Calculated properties

r²SCAN predicts that CoNi2 intermetallic (P-3m1, #164) has a cell volume V of 31.68 Å³ and a number of formula units Z of 1.
r²SCAN predicts that Pt5Ni3GeSi7 (Pm, #6) has a cell volume V (16 atoms) of 225.9 Å³ and a volume per atom of 14.12 Å³.
SevenNet-l3i5 (machine-learned potential) gives InBiO2 (P63/mmc) a cell volume V of 157.8 Å³, a number of atoms in the cell of 8 and a volume per atom of 19.72 Å³.
SevenNet-l3i5 (machine-learned potential) gives yttrium cobalt boride (YCo4B) (P6/mmm, #191) a cell volume V (Z = 2) of 148.9 Å³.
r²SCAN predicts that β1-potassium hexafluorouranate(IV) has a cell volume V (9 atoms) of 137.6 Å³.
GGA-PBEsol predicts that Ge2Si2C (Imm2, #44) has a cell volume V of 336.8 Å³ and a number of atoms in the cell of 20.
GGA-PBEsol predicts that Hf4CN2 (P1, #1) has a cell volume V of 186.2 Å³, a number of atoms in the cell of 14 and a volume per atom of 13.30 Å³.
MACE-MPA-0+D3(BJ) (machine-learned potential) predicts that C16H12N8Se2 (P-1) has a cell volume V of 453.6 Å³ and a number of atoms in the cell of 38.
r²SCAN gives CoNi3Be4 intermetallic (Cmmm, #65) a cell volume V (16 atoms) of 137.3 Å³.
GGA-PBE predicts that niobium tantalum carbide (NbTaC2) (P4/mmm, #123) has a cell volume V of 44.90 Å³, a number of formula units Z of 1 and a volume per atom of 11.23 Å³.
r²SCAN gives Mg15ZnS16 (Cmm2) a cell volume V of 2879 Å³, a number of formula units Z of 4 and a volume per atom of 22.49 Å³.
GGA-PBEsol gives VRuCo2 intermetallic (P4/mmm, #123) a cell volume V (Z = 1) of 45.52 Å³.
PET-OMat-S (machine-learned potential) predicts that Mn7Pd9 intermetallic (I4/mmm, #139) (remark: not the ground state) has a cell volume V (32 atoms) of 484.8 Å³.
PET-MAD-S 1.6+D3(BJ) (machine-learned potential) predicts that LiAuBrI (P3m1, #156) has a cell volume V (Z = 3) of 344.8 Å³.
GGA-PBEsol gives lithium zirconium sulfide (Li4ZrS4) (I-42m, #121) a cell volume V of 385.8 Å³, a number of formula units Z of 2 and a volume per atom of 21.43 Å³.
r²SCAN predicts that rutile chromium dioxide has a cell volume V of 56.46 Å³, a number of formula units Z of 2 and a volume per atom of 9.410 Å³.
r²SCAN gives lithium silver oxide (Li3AgO3) (P4_2/mnm, #136) a cell volume V of 293.2 Å³, a number of atoms in the cell of 28 and a volume per atom of 10.47 Å³.
r2SCAN+rVV10 gives IrIn6Se2S (P1, #1) a cell volume V (Z = 1) of 269.1 Å³ and a volume per atom of 26.91 Å³.
LDA predicts that NiAgCu2 intermetallic (P2, #3) has a cell volume V (Z = 2) of 97.44 Å³.
HSE06 gives Be4Hg2S3Se3 (P3m1, #156) a cell volume V (12 atoms) of 230.5 Å³ and a volume per atom of 19.21 Å³.
PBE+U predicts that cesium iron tin oxide (CsFeSnO4) (Imm2, #44) has a cell volume V (28 atoms) of 603.7 Å³ and a volume per atom of 21.56 Å³.
r2SCAN+rVV10 gives sodium mercury antimonide (NaHgSb) (Pnma, #62) a cell volume V of 356.5 Å³ and a number of formula units Z of 4.
r2SCAN+D3(BJ) predicts that ZrSn2S4Se2 (P3m1, #156) has a cell volume V of 214.8 Å³ and a number of formula units Z of 1.
GGA-PBE gives AlGa3P2Sb2 (Pmm2, #25) a cell volume V of 201.5 Å³ and a number of formula units Z of 1.